At the HSE06 level, TlAsClF3 (P-1) shows a calculated least direct gap of 5.09 eV, a calculated band gap with spin-orbit coupling of 4.75 eV and a calculated least direct gap with spin-orbit coupling of 4.97 eV.

Experiment gives SrSe (Fm-3m) a smallest direct gap of 4.47 eV (NaCl structure, 2 K, at X). According to G₀W₀@PBE, rock salt strontium selenide (Fm-3m) (at the r2SCAN+rVV10 geometry) has a calculated least direct gap of 4.42 eV.